r²SCAN run on PbP7 (space group P21/c, #14), (011) surface, top layer P, then Pb finished: mean in-plane tensile surface stress = 0.1 N/m
r²SCAN run on Ca2Pt4P3 (space group I-4m2), (114) surface, ending in Pt over P finished: mean in-plane tensile surface stress = 1.0 N/m
r²SCAN run on L10 VPt, (101) surface, top layer VPt, then VPt finished: mean in-plane tensile surface stress = 1.4 N/m
r²SCAN run on ErPdSn (space group Pnma), (101) surface, ending in Er2PdSn over PdSn finished: mean in-plane tensile surface stress = 0.5 N/m